Compound & Symmetry & System & Theory & Surface energy [J/m2] \\
\hline
RhBi2 & P21/c & (010) surface, ending in Bi over Rh & r2SCAN & 0.78 \\
RbTl2Sn2 & I4/mmm & (111) surface & r2SCAN+rVV10 & 0.54 \\
Co2SiP & P21/c & (210) surface, no spin & r2SCAN & 1.97 \\
CuZnBi (110) surface & No. 216 & 10.9 Å thick & r2SCAN & 0.57 \\
LaAg2 (011) surface & No. 74 & terminated by LaAg over Ag & r2SCAN & 0.84 \\
Na2SbBr5 (001) surface & No. 5 & - & r2SCAN+rVV10 & 0.14 \\
Sr7MgAl12O24Se2 (11-20) surface & No. 160 & - & r2SCAN & 1.23 \\
CaMgAg5 (100) surface & No. 119 & 3.5 Å thick & r2SCAN & 1.02 \\
Sr2Al2TiO7 & P-421m & (301) surface & r2SCAN & 1.20 \\
Na7Cd5 (100) surface & No. 12 & - & r2SCAN+rVV10 & 0.44 \\
Ca2InN (041) surface & No. 63 & - & r2SCAN & 0.83 \\
gillespite-type CaCrSi4O10 (001) surface & - & terminated by half a plane of Ca over CrO4 & r2SCAN+U & 0.72 \\